Simulation summary

Formula & Symmetry & System & Theory & Remark & Result \\
\hline
Ag$_6$InBi & #25 & - & r²SCAN & - & product of resistivity and electron mean free path along the least favourable axis 17.1 ×10⁻¹⁶ Ω m² \\
YPd$_3$S$_4$ & #223 & - & r²SCAN & without LO-TO splitting & highest Γ-point phonon frequency 371 cm-1 \\
Y$_2$Ir$_3$PdGa$_4$ & #115 & Mössbauer signal from 193Ir nuclei & r²SCAN & - & average isomer shift relative to Ir metal 0.71 mm/s \\
SrMn$_3$Al$_9$ & #12 & - & r²SCAN & - & plasma energy ħω_p 2.53 eV; √⟨v_F²⟩ 3.26 ×10⁵ m/s; ρ$_{0λ}$ product 27.1 ×10⁻¹⁶ Ω m²; min. plasma freq. 2.49 eV; max. plasma freq. 2.59 eV; ρ × λ (best axis) 25.6 ×10⁻¹⁶ Ω m² \\